DFT results

* PbIn<sub>2</sub>Te<sub>4</sub> [I422]: DFT (PBEsol) volume of the conventional unit cell 462.6 Å³, number of formula units Z 2
* CoRuZrSi<sub>2</sub> [F222]: DFT (PBEsol) unit cell volume 855.2 Å³, number of formula units Z 12
* beta-lanthanum metal: DFT (PBEsol) volume of the conventional unit cell 134.8 Å³, number of atoms in the cell 4
* MgSn<sub>4</sub>O<sub>5</sub> [P6<sub>3</sub>mc]: DFT (PBEsol) unit cell volume 356.4 Å³, number of atoms in the cell 20
* ZrFeCoIn [F-43m]: PET-OMat-S (machine-learned potential) volume of the unit cell 245.7 Å³, number of atoms in the cell 16, volume per atom 15.36 Å³
* In4BAs4Sb [R3m]: r2SCAN+D4 cell volume (hexagonal axes, Z = 3) 798.8 Å³
* Y4BiO4Br [Cmme]: DFT (r2SCAN) cell volume V 776.4 Å³, number of formula units Z 4, volume per atom 19.41 Å³
* Cd2Zn2S3Se [R3m]: SCAN+rVV10 unit cell volume (hexagonal axes) 547.9 Å³, number of atoms in the cell 24
* PdCoSi2 [P4mm]: DFT (PBEsol) cell volume V 149.5 Å³, number of atoms in the cell 12, volume per atom 12.46 Å³
* YZn<sub>4</sub>Ge<sub>2</sub> [P4<sub>2</sub>/mnm]: DFT (r2SCAN) unit cell volume 243.0 Å³, number of atoms in the cell 14, volume per atom 17.36 Å³
* Zr5S9F2 [C2/m]: DFT (r2SCAN) unit cell volume (32 atoms) 793.3 Å³, volume per atom 24.79 Å³
* Mn<sub>5</sub>Ge<sub>3</sub> [P6<sub>3</sub>/mcm]: DFT (PBE) unit cell volume (Z = 2) 219.4 Å³
* MoAl8 [I4/mmm]: HISS unit cell volume (Z = 2) 281.5 Å³, volume per atom 15.64 Å³
* ScInO<sub>3</sub> [R32]: MACE-MPA-0 (machine-learned potential) unit cell volume (hexagonal axes, 30 atoms) 379.4 Å³, volume per atom 12.65 Å³
* La<sub>2</sub>Co<sub>2</sub>GaB<sub>2</sub> [C2/c]: DFT (PBE) cell volume V (Z = 8) 896.0 Å³
* ZnFeO<sub>2</sub> [P-4m2]: r2SCAN+U volume of the conventional unit cell 48.48 Å³, number of atoms in the cell 4
* MoO3 [P4/nmm]: r2SCAN+rVV10 cell volume (8 atoms) 112.2 Å³, volume per atom 14.03 Å³
* Hf<sub>3</sub>NbCN<sub>3</sub> [Immm]: DFT (PBEsol) cell volume 181.8 Å³, number of atoms in the cell 16
* GaAl<sub>4</sub>N<sub>2</sub>Sb<sub>3</sub> [I-4m2]: AM05 volume of the conventional unit cell 387.6 Å³, number of atoms in the cell 20
* α-quartz germanium oxide [P3<sub>1</sub>21]: hybrid DFT (HSE06) unit cell volume (Z = 3) 126.8 Å³
* RuPd<sub>5</sub>GeSi<sub>2</sub> [Amm2]: DFT (r2SCAN) volume of the conventional unit cell (18 atoms) 261.0 Å³
* IrPt2NiSi4 [Pm]: DFT (PBE) unit cell volume 115.2 Å³, number of atoms in the cell 8
* Mn<sub>6</sub>Co<sub>5</sub>Ga [Cm]: DFT (r2SCAN) volume of the unit cell 286.3 Å³, number of atoms in the cell 24
* tetragonal yttrium(III) phosphate: DFT (PBEsol) cell volume (24 atoms) 285.0 Å³, volume per atom 11.87 Å³
* W<sub>5</sub>CoRu<sub>5</sub>Pt [Imm2]: SevenNet-l3i5 (machine-learned potential) unit cell volume 354.9 Å³, number of formula units Z 2
* Zr<sub>2</sub>OsPtSb<sub>2</sub> [P-4m2]: DFT (r2SCAN) volume of the unit cell 128.6 Å³, number of formula units Z 1, volume per atom 21.43 Å³
* Y<sub>2</sub>Cu<sub>2</sub>Sn [P2/m]: GAM (remark: doubtful: it relaxed to a cell whose proportions differ from the given one's by over 8%) unit cell volume 109.5 Å³, number of atoms in the cell 5
* GeBi2S2Te2 [I-4m2]: DFT (PBEsol) unit-cell volume 379.6 Å³, number of atoms in the cell 14, volume per atom 27.11 Å³
* lithium iron dioxide [I4<sub>1</sub>/amd]: PET-OMat-S (machine-learned potential) (remark: doubtful) unit-cell volume 300.3 Å³, number of atoms in the cell 32, volume per atom 9.385 Å³
* NaScSn2O6 [R3]: hybrid DFT (HSE06) unit-cell volume (hexagonal axes) 361.1 Å³, number of formula units Z 3
* GdCu<sub>4</sub>Al<sub>8</sub> [I4/mmm]: DFT (r2SCAN) unit-cell volume 390.3 Å³, number of formula units Z 2
* In<sub>3</sub>GaAlSb<sub>5</sub> [R3m]: DFT (PBEsol) unit-cell volume (hexagonal axes) 968.2 Å³, number of formula units Z 3, volume per atom 32.27 Å³